First-principles data

Task: estimate the r2SCAN result for a platinum–tellurium defect pair (Pt_Si–Te_Si) in silicon.
Answer: binding energy (positive if they attract) (Pt_Si(0) + Te_Si(+2) → Pt_Si–Te_Si(+2)) 0.78 eV, binding energy (positive if they attract) (Pt_Si(0) + Te_Si(+1) → Pt_Si–Te_Si(+1)) 1.10 eV and binding energy (positive if they attract) (Pt_Si(-1) + Te_Si(+1) → Pt_Si–Te_Si(0)) 1.27 eV

Task: estimate the r2SCAN result for rhombohedral ordered In0.8Al0.2Sb (R3m).
Answer: hole mass (harmonic mean over directions) 0.058 m_e, shear modulus (Hill average) 24.20 GPa, Young's modulus (Hill average) 61.71 GPa, elastic constant C11 82.23 GPa and elastic constant C12 29.52 GPa

Q: What does MACE-MPA-0 (machine-learned potential) give for trigonal HfSiCSn (P3m1)?
A: The volume is 18.7 Å³ per atom.

Task: estimate the MACE-MPA-0 (machine-learned potential) result for tetragonal ordered BeCdS0.5Te1.5 (P-4m2).
Answer: volume 26.4 Å³ per atom

Task: estimate the r2SCAN result for tetragonal Sc2Pd9In (P4/mmm).
Answer: elastic constant (C11) 198 GPa, elastic constant (C12) 140 GPa, elastic constant (C13) 140 GPa, elastic constant (C33) 195 GPa, elastic constant (C44) 83.0 GPa and elastic constant (C66) 81.8 GPa

Q: What does r2SCAN give for tetragonal Ba8Zr3Sb4O24 (I4/mmm) (remark: without LO-TO splitting)?
A: The top optical phonon is 795 cm⁻¹.

Task: estimate the r2SCAN+U result for trigonal RaCo2F6 (P-31m).
Answer: magnetisation 0.47 T

Task: estimate the HSE06 result for trigonal Sr3Ta2VO9 (P-3m1).
Answer: calculated least direct gap 1.81 eV and calculated band gap with spin-orbit coupling 1.51 eV

Task: estimate the r2SCAN result for Sr4Mg (I4/mmm).
Answer: density 2.53 g/cm³

Q: What does HSE06 give for monoclinic CsCoMo2O8 (C2/m)?
A: The calculated band gap is 3.91 eV.

Task: estimate the LDA result for orthorhombic Al2B3As3Sb2 (Imm2) (at 4 GPa).
Answer: density of states within about 0.2 eV of the Fermi level 0.188 states/eV per atom

Task: estimate the r2SCAN result for Li4Cu3Ge2C6 (P-3m1).
Answer: energy of formation -0.11 eV per atom